DFT results

SrMn(AsO₄)₂ (C2/m) was studied in r2SCAN+U, where its mean Bader charge (Sr) equals 1.72 e, its mean Bader charge (Mn) equals 2.10 e, its mean Bader charge (As) equals 2.83 e and its mean Bader charge (O) equals -1.19 e.
Fr₃AuPo (P6₃/m) was studied in r2SCAN+rVV10, where its mean Bader charge (Fr) equals 0.69 e, its mean Bader charge (Au) equals -0.68 e and its mean Bader charge (Po) equals -1.39 e.
ZnScGaO₄ (R3m) was studied in r²SCAN, where its mean Bader charge (Zn) equals 1.31 e, its mean Bader charge (Sc) equals 2.12 e, its mean Bader charge (Ga) equals 1.99 e and its mean Bader charge (O) equals -1.35 e.
Ca4CuIn3 (P4/mmm) was studied in r²SCAN, where its mean Bader charge (Ca) equals 1.30 e, its mean Bader charge (Cu) equals -1.36 e and its mean Bader charge (In) equals -1.28 e.
Within r2SCAN+rVV10, C₁₂H₁₁Cl₂N₅O₂ (P-1) is found to have a mean Bader charge (C) of 0.49 e, a mean Bader charge (H) of 0.13 e, a mean Bader charge (O) of -1.03 e, a mean Bader charge (N) of -0.97 e and a mean Bader charge (Cl) of -0.21 e.
Zr₂V₃Mo (R-3m) was studied in r²SCAN, where its mean Bader charge (Zr) equals 1.10 e, its mean Bader charge (V) equals -0.19 e and its mean Bader charge (Mo) equals -1.64 e.
Ba(H₂Se)(SeH)₂ (Pmc2₁) was studied in r2SCAN+rVV10, where its mean Bader charge (Ba) equals 1.49 e, its mean Bader charge (H) equals -0.04 e and its mean Bader charge (Se) equals -0.44 e.
Within r2SCAN+rVV10, Sb3SeI7 (P3m1) is found to have a mean Bader charge (Sb) of 1.04 e, a mean Bader charge (Se) of -0.61 e and a mean Bader charge (I) of -0.36 e.
Within r²SCAN, ZrInAl (I4₁/amd) is found to have a mean Bader charge (Zr) of 1.00 e, a mean Bader charge (In) of -0.76 e and a mean Bader charge (Al) of -0.24 e.
Ca₃Pt₄Al₇ (C2/m) was studied in r²SCAN, where its mean Bader charge (Ca) equals 1.37 e, its mean Bader charge (Pt) equals -3.35 e and its mean Bader charge (Al) equals 1.33 e.
Pt5CuZn6 (Cmmm) was studied in r²SCAN, where its mean Bader charge (Pt) equals -0.74 e, its mean Bader charge (Cu) equals 0.11 e and its mean Bader charge (Zn) equals 0.60 e.
Within r²SCAN, Ca₂LaZn₄Si₄ (Immm) is found to have a mean Bader charge (Ca) of 1.40 e, a mean Bader charge (La) of 1.44 e, a mean Bader charge (Zn) of -0.17 e and a mean Bader charge (Si) of -0.89 e.
Within r²SCAN, BaCaGa4O8 (P-31m) is found to have a mean Bader charge (Ba) of 1.61 e, a mean Bader charge (Ca) of 1.64 e, a mean Bader charge (Ga) of 1.91 e and a mean Bader charge (O) of -1.36 e.
Within r2SCAN+rVV10, Li₂C₂O₂N₈·4H₂O (P-1) is found to have a mean Bader charge (Li) of 0.91 e, a mean Bader charge (C) of 1.05 e, a mean Bader charge (O) of -1.08 e, a mean Bader charge (N) of -0.30 e and a mean Bader charge (H) of 0.62 e.
Within r²SCAN, ordered Hf₀.₅Zr₀.₅Pd₃ (P6₃/mmc) is found to have a mean Bader charge (Hf) of 1.84 e, a mean Bader charge (Zr) of 1.84 e and a mean Bader charge (Pd) of -0.61 e.
ScHf₅Co₆ (Immm) was studied in r²SCAN, where its mean Bader charge (Sc) equals 1.49 e, its mean Bader charge (Hf) equals 1.37 e and its mean Bader charge (Co) equals -1.39 e.
Li₄Sn₃Se₈ (R-3m) was studied in r²SCAN, where its mean Bader charge (Li) equals 0.89 e, its mean Bader charge (Sn) equals 1.43 e and its mean Bader charge (Se) equals -0.98 e.
Within r²SCAN, Ni8Ga (I4/mmm) is found to have a mean Bader charge (Ni) of -0.06 e and a mean Bader charge (Ga) of 0.46 e.
Within r2SCAN+rVV10, KBa₄Sb₃O (I4/mcm) is found to have a mean Bader charge (K) of 0.73 e, a mean Bader charge (Ba) of 1.32 e, a mean Bader charge (Sb) of -1.51 e and a mean Bader charge (O) of -1.45 e.
Within r²SCAN, MnCoNi₁₄ (Amm2) is found to have a mean Bader charge (Mn) of 0.65 e, a mean Bader charge (Co) of 0.09 e and a mean Bader charge (Ni) of -0.05 e.
SrInIrO6 (P-31c) was studied in r²SCAN, where its mean Bader charge (Sr) equals 1.70 e, its mean Bader charge (In) equals 1.97 e, its mean Bader charge (Ir) equals 2.44 e and its mean Bader charge (O) equals -1.02 e.
Within r²SCAN, La₄Ir₂Cu (C2/m) is found to have a mean Bader charge (La) of 1.12 e, a mean Bader charge (Ir) of -1.91 e and a mean Bader charge (Cu) of -0.66 e.
CoMn₅O₁₂ (C2/m) was studied in r2SCAN+U+rVV10, where its mean Bader charge (Co) equals 1.68 e, its mean Bader charge (Mn) equals 2.00 e and its mean Bader charge (O) equals -0.97 e.
Within r²SCAN, Eu(SeO3)Cl (Pnma) is found to have a mean Bader charge (Eu) of 2.16 e, a mean Bader charge (Se) of 2.13 e, a mean Bader charge (Cl) of -0.73 e and a mean Bader charge (O) of -1.19 e.